Computed values

[our DFT code (r²SCAN)] GaSe with 30% InSe, doped with 10^16.3 cm⁻³ Cd, grown at 575 °C with anion share 1: log₁₀ of the hole density in cm⁻³ = 16.23, acceptor transition level relative to the VBM = 0.105 eV, thermodynamic supersaturation = -0.131 eV
[HSE06 defect energies in mass action] hexagonal 4H-SiC with Al at a doping level of 10^20.5 cm⁻³ (growth conditions: 2200 °C, anion share 1): log₁₀ of the hole density in cm⁻³ = 19.75, log10 of the compensating charge density in e/cm³ = 18.23, thermodynamic supersaturation = 0.206 eV
[VASP (PBEsol with hybrid band edges)] crystal of WS2 grown at anion share 0.45 and a temperature of 900 °C, with tantalum doping of 10^20.4 per cm³: log₁₀ of the hole density in cm⁻³ = 19.49, base-10 logarithm of the equilibrium solubility in cm⁻³ = 20.51, thermodynamic supersaturation = -0.182 eV
[HSE (33% exact exchange) defect energies in mass action] crystal of ZnTe grown at anion share 0.2 and a temperature of 1000 °C, with arsenic doping of 10^20.1 per cm³: log₁₀ of the hole density in cm⁻³ = 19.93, log10 of the compensating charge density in e/cm³ = 19.38, thermodynamic supersaturation = 0.110 eV
[VASP (PBEsol with hybrid band edges)] Si grown at 850 °C and doped with Ga to 10^19.8 cm⁻³: log₁₀ of the hole density in cm⁻³ = 19.80, acceptor transition level relative to the VBM = 0.0431 eV, thermodynamic supersaturation = 0.205 eV
[VASP (PBEsol with hybrid band edges)] crystal of SnSe grown at anion share 0.7 and a temperature of 300 °C, with sodium doping of 10^18.8 per cm³: log₁₀ of the hole density in cm⁻³ = 18.80, log10 of the compensating charge density in e/cm³ = 13.74, base-10 logarithm of the equilibrium solubility in cm⁻³ = 19.20, thermodynamic supersaturation = -0.0949 eV
[our DFT code (r²SCAN)] Ge, doped with 10^20.25 cm⁻³ Ga, grown at 900 °C: log₁₀ of the hole density in cm⁻³ = 20.25, acceptor transition level relative to the VBM = 0.00847 eV
[VASP (PBEsol)] crystal of ZnSe grown at anion share 0.45 and a temperature of 1000 °C, with lithium doping of 10^15.87 per cm³: log₁₀ of the hole density in cm⁻³ = 16.52, acceptor transition level relative to the VBM = 0.0820 eV, thermodynamic supersaturation = -1.30 eV
[VASP (PBEsol with hybrid band edges)] crystal of GaP grown at anion share 0.7 and a temperature of 700 °C, with magnesium doping of 10^17 per cm³: log₁₀ of the hole density in cm⁻³ = 16.98, log10 of the compensating charge density in e/cm³ = 14.68, base-10 logarithm of the equilibrium solubility in cm⁻³ = 17.26, thermodynamic supersaturation = -0.0998 eV
[our DFT code (r²SCAN)] crystal of GaAs grown at anion share 0.7 and a temperature of 475 °C, with cadmium doping of 10^17.5 per cm³: log₁₀ of the hole density in cm⁻³ = 17.44, acceptor transition level relative to the VBM = 0.0278 eV, thermodynamic supersaturation = -0.445 eV
[VASP (PBEsol with hybrid band edges)] GaP doped to 10^17.4 cm⁻³ with beryllium, grown at 1000 °C in 10^−1.5 bar of hydrogen with the anion chemical potential a fraction 0 of the way from the anion-poor to the anion-rich limit, and subsequently annealed at 375 °C: log₁₀ of the hole density in cm⁻³ = 17.36, log10 of the compensating charge density in e/cm³ = 13.46, base-10 logarithm of the equilibrium solubility in cm⁻³ = 19.73, thermodynamic supersaturation = -0.923 eV
[our DFT code (r²SCAN)] GaAs doped to 10^18.07 cm⁻³ with zinc, grown at 1000 °C in 10^−4 bar of hydrogen with the anion chemical potential a fraction 0.37 of the way from the anion-poor to the anion-rich limit, and subsequently annealed at 600 °C: log₁₀ of the hole density in cm⁻³ = 18.01, log10 of the compensating charge density in e/cm³ = 12.43, base-10 logarithm of the equilibrium solubility in cm⁻³ = 20.68, thermodynamic supersaturation = -1.31 eV